With r²SCAN+rVV10 with HSE06 band edges, we obtain for Fm-3m RbF(100) on Cmcm Ta3N5(001) a valence offset (film less substrate) of -4.08 eV and a conduction offset (film less substrate) of 1.43 eV.

With r2SCAN meta-GGA, we obtain for TaPt2 [Cmcm] an elastic constant (C44) of 27.6 GPa, an elastic constant (C55) of 100 GPa and an elastic constant (C66) of 97.0 GPa.

Calculations on Co$_2$Pt [Pnma] with HSE06 hybrid DFT yield a calculated band gap of 0.00 eV.

With r²SCAN+rVV10, we obtain for melt-quenched amorphous Ge–Sb–S (29 at.% Ge, 18 at.% Sb and 53 at.% S) (remark: a learned potential made the glass) a harmonic heat capacity (500 K) of 0.402 J/(g K) and a harmonic heat capacity (600 K) of 0.406 J/(g K).

Calculations on Au$_2$Cu$_2$Ni$_5$ [Immm] ((001) biaxial strain, ε = +1%) with PBEsol+DMFT yield a largest lasting moment of a d shell in the paramagnet of 0.351 μB, a largest instantaneous moment of a d shell of 1.020 μB and a mass enhancement of the quasiparticles of 2.424.

Calculations on the 4H-SiC/a-Zr$_{0.6}$Ga$_{0.4}$O$_{1.1}$N$_{0.47}$ interface with dielectric-dependent PBE0 (remark: a learned potential made the glass) yield a calculated insulator gap of 4.064 eV.

Calculations on NaHg2UCl6 [Fm-3m] with r²SCAN+U yield an energy above hull of 152 meV/atom and a density of 4.60 g/cm³.

With r²SCAN+rVV10, we obtain for BaIn2Sb2 [P63/mmc] an elastic constant (C11) of 71.4 GPa, an elastic constant (C12) of 25.7 GPa, an elastic constant (C13) of 25.4 GPa, an elastic constant (C33) of 66.2 GPa and an elastic constant (C44) of 24.3 GPa.

With r²SCAN+rVV10, we obtain for Mg$_2$Sb$_2$Sr [P$\bar{3}$m1] an energy above hull of 0.0 meV/atom, a cohesive energy of 3.16 eV/atom, a density of 4.20 g/cm³ and a formation energy with spin-orbit coupling of -0.931 eV/atom. As measured, it has a density of 4.2 g/cm³ (Al2CaSi2 type, X-ray density).

Calculations on Ni$_2$Sc$_3$Y [C2/m] with r2SCAN meta-GGA yield a unscreened plasma energy of free electrons of 2.04 eV, a least unscreened plasma energy over polarisations of 1.73 eV, a lowest plasmon of 12.66 eV, a plasmonic quality −ε1/ε2 at 633 nm of 0.01, a sunlight absorbed by an opaque piece of 45 % and a daylight through a 10 nm film of 30 %.

With HISS, we obtain for CoPdNi4 [P3m1] (remark: doubtful: the cell isn't fully relaxed) a calculated band gap of 0.00 eV.

Calculations on LiMnO$_7$P$_2$ [C2] with HSE06 hybrid DFT yield a calculated band gap of 2.96 eV.

With HSE06 + SOC, we obtain for S$_3$Sb$_2$ [R$\bar{3}$m] a undoped conductivity over relaxation time (600 K) of 0.0051 ×10¹⁸ per Ω m s and a undoped conductivity over relaxation time (900 K) of 0.10 ×10¹⁸ per Ω m s.

Calculations on AgBa$_2$In$_2$ [C2/m] with r2SCAN meta-GGA yield a reflectance (450 nm) of 56 %, a reflectance (550 nm) of 55 %, a reflectance (633 nm) of 55 % and a reflectance (650 nm) of 54 %.

With r²SCAN+rVV10, we obtain for I4mm Pb$_2$ZrTiO$_6$(100) [perovskite (110)] on a Pnma Na$_2$S$_5$(110) substrate a shortest distance across of 2.28 Å.

With r2SCAN meta-GGA, we obtain for BaMgO$_6$SrW [F$\bar{4}$3m] a vibrational free energy (50 K) of 60 meV/atom, a vibrational free energy (100 K) of 58 meV/atom, a vibrational free energy (200 K) of 46 meV/atom, a vibrational free energy (298 K) of 26 meV/atom, a vibrational free energy (600 K) of -71 meV/atom and a vibrational free energy (1000 K) of -257 meV/atom.